1. Sr2Mg3Cu2 (space group C2/m): DFT (r2SCAN) (remark: metallic, and in good metals electrons carry most of the heat) bulk modulus divided by modulus of rigidity 1.81, longitudinal wave velocity 4.14 km/s, sound velocity v_T (shear mode) 2.33 km/s, v_m 2.60 km/s, Θ_D 263 K, minimum lattice thermal conductivity 0.57 W/mK
2. Ba4AgZn3 (space group Pmm2): DFT (r2SCAN) (remark: metallic, and in good metals electrons carry most of the heat) bulk modulus divided by modulus of rigidity 4.16, longitudinal wave velocity 2.39 km/s, sound velocity v_T (shear mode) 1.02 km/s, v_m 1.15 km/s, Θ_D 105 K, minimum lattice thermal conductivity 0.23 W/mK